compound; theory; remark; result; expt.
P42/mnm RuO2(100) on P2/c YTaO4(001), fit 2; r2SCAN+rVV10 with HSE06 band edges; this method failed a lab check: a barrier's change between two metals on one substrate; "Schottky barrier Φ_n 3.08 eV; Schottky barrier Φ_p 2.56 eV"; -
Pt3Si/AlN(0001) interface; r2SCAN with HSE06 band edges; this method failed its lab check; "Schottky barrier Φ_n 3.06 eV; Schottky barrier Φ_p 2.55 eV"; -
PtTe/single-layer SnO contact; r2SCAN+rVV10 with HSE06 band edges; this method failed a lab check: a barrier's change between two contacts, against spectra; "Schottky barrier Φ_n 2.362 eV; Schottky barrier Φ_p 1.626 eV"; -
monolayer SnS on ZrTe2; r2SCAN+rVV10 with HSE06 band edges; this method failed a lab check: a barrier's change between two contacts, against spectra; "Schottky barrier Φ_n 1.76 eV; Schottky barrier Φ_p 0.378 eV"; -
Pt3Ga/3C-SiC(110) interface; r2SCAN with HSE06 band edges; this method failed its lab check; "Schottky barrier Φ_n 0.67 eV; Schottky barrier Φ_p 1.55 eV"; -
YCu2/Si(110) interface; r2SCAN with HSE06 band edges; this method failed its lab check; "Schottky barrier Φ_n 0.31 eV; Schottky barrier Φ_p 0.81 eV"; -
Sr5Si3 on Si(001), with segregated In; r2SCAN with HSE06 band edges; this method failed its lab check; "Schottky barrier Φ_n 0.37 eV; Schottky barrier Φ_p 0.75 eV"; -
Ta2C(0001) [P-3m1]/YPtSb(110) [F-43m] Schottky contact; r2SCAN+rVV10 with HSE06 band edges; this method failed a lab check: a barrier's change between two metals on one substrate; "Schottky barrier Φ_n 0.593 eV; Schottky barrier Φ_p 0.0490 eV"; -
P63/mmc Ti(0001) on F-43m ZnTe(110); r2SCAN+rVV10 with HSE06 band edges; this method failed a lab check: a barrier's change between two metals on one substrate; "Schottky barrier Φ_n 0.653 eV; Schottky barrier Φ_p 1.38 eV"; -
Au(111) [Fm-3m]/HfO2(011) [Pbca] Schottky contact; r2SCAN+rVV10 with HSE06 band edges; this method failed a lab check: a barrier's change between two metals on one substrate; "Schottky barrier Φ_n 3.20 eV; Schottky barrier Φ_p 2.81 eV"; Au on HfO2: Schottky barrier for electrons 3.7 eV (film, internal photoemission)
Pd(110)/single-layer ZrS2 contact; r2SCAN+rVV10 with HSE06 band edges; this method failed a lab check: a barrier's change between two contacts, against spectra; "Schottky barrier Φ_n 0.606 eV; Schottky barrier Φ_p 1.38 eV"; -
CuZn(110) on SiC(10−10) (4H structure); r2SCAN+rVV10 with HSE06 band edges; -; Schottky barrier Φ_n 1.76 eV; -